rock-salt barium monotelluride in Fm-3m, Li at an interstitial site (Li_i) | HSE06 | E(+1/0) - E_VBM: 2.26 eV | donor ionization energy (+1/0): 0.04 eV
orthorhombic RbK2MgBr5 in Immm | r2SCAN + SOC | r2SCAN-calculated gap including spin-orbit effects: 4.50 eV
Ru2NiGa2 in I4mm, on the lattice of Ru2NiAl2 | GGA-PBEsol | DOS within ~0.2 eV of E_F: 1.261 states/eV per atom
trigonal Ce3SbSe2 in P-3m1 | r2SCAN+rVV10 | magnitude of the Ce spin magnetic moment with spin-orbit coupling: 1.07 Bohr magnetons | net μ_spin (SOC): 3.57 μB per formula unit
tetragonal La4ZnSe3 in I4/mmm | r2SCAN+rVV10 | Re ε_r at 633 nm wavelength: -2.2 | absorptive part ε_2 of the complex permittivity for 633 nm light: 8.1
triclinic Zn3Sn in P-1 | r²SCAN | d_NN(Zn–Zn): 2.53 angstrom | distance between the nearest zinc and tin atoms: 2.78 angstrom
alpha-aluminum(III) oxide, Cl–C defect pair (ClO–CAl) | HSE06 (remark: C_Al–Cl_O can rearrange into a lower defect) | binding energy E_b for Fermi energy at mid-gap (isolated defects minus complex): 0.83 eV | binding energy E_b for neutral defects (isolated defects minus complex): 4.89 eV
orthorhombic BaCaMgAs2 in Cmc2_1 | r²SCAN | Kurtz–Perry effective second-harmonic generation coefficient d_KP: 15.6 pm/V | largest nonlinear optical coefficient d with fundamental and second harmonic polarised in the same direction: 32.7 pm/V | nonlinear optical Miller delta δ_M: 0.044 pm/V
monoclinic C9H13N3O5 in P2_1 | r2SCAN + SOC | VB spin splitting: 0.00 meV | spin splitting of the conduction band: 0.00 meV
orthorhombic FeZn in Pmma | r²SCAN | imaginary dielectric function ε_2 (interband only) at 0.5 eV: 66 | imaginary dielectric function ε_2 (interband only) at 0.75 eV: 46 | imaginary dielectric function ε_2 (interband only) at 1 eV: 31 | imaginary dielectric function ε_2 (interband only) at 1.25 eV: 23 | imaginary dielectric function ε_2 (interband only) at 1.5 eV: 22 | imaginary dielectric function ε_2 (interband only) at 2 eV: 26
AlGa2PBi2 in I-4m2 | r²SCAN | V/N: 27.7 Å³ per atom
orthorhombic Ca2CoCu2O5 in Cmmm | GGA-PBEsol | DOS within ~0.4 eV of E_F: 0.532 states/eV per atom | electron spin polarization in an energy window around E_F: -52.88 % | max. atomic spin moment m_s: 1.771 Bohr magnetons
tetragonal InAlSb2 in P-4m2 | AM05 | calculated min. direct gap: 0.415 eV
monoclinic NaZnZr2F11 in C2/m, n-type conduction | HSE06 + SOC (remark: The electrons are so heavy that they may hop rather than move in bands, which the calculation assumes) | thermopower S with 1e+18 carriers/cm³ at 900 K: -802 μV K⁻¹ | thermopower S with 1e+19 carriers/cm³ at 900 K: -604 μV K⁻¹ | thermopower S with 1e+20 carriers/cm³ at 900 K: -405 μV K⁻¹ | thermopower S with 1e+21 carriers/cm³ at 900 K: -199 μV K⁻¹
orthorhombic Bi2I4O13 in P2_12_12_1, on the r2SCAN structure | G₀W₀@r2SCAN, plus r2SCAN's shift by spin-orbit coupling | calculated direct band gap: 4.65 eV
monoclinic Pr2Mo2C3 in P2_1/c | r²SCAN | Pr 5d orbital occupancy per atom: 2.1 | Mo 4d orbital occupancy per atom: 5.0 | normalized first moment of the occupied Mo 4d projected density of states about E_F: -3.29 eV | C 2p orbital occupancy per atom: 3.1 | normalized first moment of the occupied C 2p projected density of states about E_F: -3.70 eV
CoNi3Pd2 in P3m1, on the lattice of CoNi3Cu2 | GGA-PBEsol | magnetic moment: 0.65 μB/atom
C in Fd-3m, S on C's site next to interstitial C | HSE06 (remark: the host may rearrange around S_C–C_i(0)) | binding energy E_b for Fermi energy at mid-gap (isolated defects minus complex): 4.74 eV | binding energy E_b for neutral defects (isolated defects minus complex): 5.85 eV
tetragonal V4Zn5 in I4/mmm | r²SCAN (remark: without LO-TO splitting) | top zone-centre optical mode: 304 cm^-1
triclinic Cu3Mn(SeO3)4 in P-1 | r2SCAN+U | distance to the convex hull: 26 meV atom⁻¹ | theoretical density: 5.28 g/cm³
(110) tetragonal SrLa5In4 surface in P4/mmm, 8.3 Å film | r²SCAN | work function: 3.03 eV
orthorhombic V5Cr5P6 in Amm2 | r²SCAN | DOS at E_F: 0.63 per eV per atom
Fe65P18Zr12Co5 glass | r²SCAN (remark: a learned potential made the glass) | specific heat capacity in the harmonic approximation at 500 K: 0.430 J/g·K | specific heat capacity in the harmonic approximation at 600 K: 0.434 J/g·K
triclinic AuSc3O6 in P-1, at 300 K | r²SCAN | 50% quantile of the κ_L-weighted phonon frequency distribution: 70 cm^-1 | 90% quantile of the κ_L-weighted phonon frequency distribution: 277 cm^-1
HfSeS in R3m | HSE06+D3 | magnetic moment: 0.00 μB/atom
rhombohedral KNa2TlF6 in R3 | r²SCAN | distance to the convex hull: 24 meV atom⁻¹ | cohesive energy E_c: 3.65 eV per atom | theoretical density: 4.24 g/cm³ | formation enthalpy with spin-orbit coupling: -2.605 eV per atom
Y_Ti substitutional defect at the interface between TiSi(111) and Si(001), 1.12×10¹⁴ per cm² | r²SCAN (remark: an idealized interface; this method failed its lab check) | interstitial site energy in the bulk-like region of Si, referenced to the main interfacial site: 4.80 eV | E_rel (Ti site, TiSi atomic layer 2, main interface site = 0): 0.00 eV | site energy for Ti-site substitution in the third atomic plane of TiSi (referenced to the main interfacial site): 0.97 eV | dopant energy on the Ti sublattice deep inside TiSi, relative to the primary interface site: 1.52 eV
orthorhombic Na2WO2F4 in Pbcn | r2SCAN + SOC | VB spin splitting: 0.00 meV | VB spin-splitting coefficient α: 0.00 eV Å | spin splitting of the conduction band: 0.00 meV | conduction-band spin-splitting constant α: 0.00 eV Å
pyrochlore-type indium pyrosilicate, n-type conduction | HSE06 + SOC | highest power factor normalised by the relaxation time at 300 K: 2.3 ×10¹⁰ W/(m K² s) | highest power factor normalised by the relaxation time at 600 K: 6.4 ×10¹⁰ W/(m K² s) | highest power factor normalised by the relaxation time at 900 K: 11 ×10¹⁰ W/(m K² s)
Y3Fe7B2 in R-3m | r²SCAN | V/N: 14.2 Å³ per atom
rhombohedral AlSiP in R3m, n-type conduction | HSE06 + SOC | thermopower S with 1e+18 carriers/cm³ at 300 K: -552 μV K⁻¹ | thermopower S with 1e+19 carriers/cm³ at 300 K: -356 μV K⁻¹ | thermopower S with 1e+20 carriers/cm³ at 300 K: -173 μV K⁻¹ | thermopower S with 1e+21 carriers/cm³ at 300 K: -44 μV K⁻¹
tetragonal HfRhPtAl in I-4m2 | r²SCAN | Re ε_r at 633 nm wavelength: 11 | absorptive part ε_2 of the complex permittivity for 633 nm light: 23